First-principles data

Within hybrid DFT (HSE06), Li2CdGeSe2Te2 in Fmm2 (+2% biaxial strain in the (010) plane, other dimensions held) is found to have a lowest optical phonon at the zone centre (negative if imaginary) of 45.82 cm⁻¹.
Within DFT (r2SCAN), SrMg3SnN4 in Cm (+2.25% biaxial strain in the (001) plane) is found to have a lowest optical phonon at the zone centre (negative if imaginary) of 61.13 cm⁻¹.
ScHfTi2N4 in P2/m was studied in SevenNet-l3i5 (machine-learned potential), where its lowest optical phonon at the zone centre (negative if imaginary) equals 122.6 cm⁻¹.
Within hybrid DFT (HSE06), Cd4Zn3S6Se in R3m (+1% biaxial strain in the (0001) plane, other dimensions held) is found to have a lowest optical phonon at the zone centre (negative if imaginary) of 26.24 cm⁻¹.
Within DFT-PBEsol, CaSn2Se3 in P-3m1 is found to have a lowest optical phonon at the zone centre (negative if imaginary) of 57.01 cm⁻¹, a mean lattice thermal conductivity at 300 K of 1.689 W/(m K), a lattice thermal conductivity across the c axis at 300 K of 1.687 W/(m K), a lattice thermal conductivity along the c axis at 300 K of 1.695 W/(m K) and a mean lattice thermal conductivity at 300 K with a single isotope of each element of 1.704 W/(m K).
IrAsTe in P213 was studied in DFT-PBEsol, where its lowest optical phonon at the zone centre (negative if imaginary) equals 100.2 cm⁻¹, its mean lattice thermal conductivity at 300 K equals 22.37 W/(m K) and its mean lattice thermal conductivity at 300 K with a single isotope of each element equals 22.95 W/(m K).
yttrium oxyorthogermanate in Cmc21 (+2% biaxial strain in the (001) plane, other dimensions held) was studied in DFT (r2SCAN), where its lowest optical phonon at the zone centre (negative if imaginary) equals 86.02 cm⁻¹, its mean electronic relative permittivity equals 3.676 and its long-wavelength refractive index (mean over directions) equals 1.917. As measured, unstrained Y2GeO5 (phase not stated) has a refractive index of 1.848.
Within DFT (r2SCAN), Ti3Sn in Pm-3m (+1% uniaxial strain along [111]) is found to have a lowest optical phonon at the zone centre (negative if imaginary) of 158.4 cm⁻¹.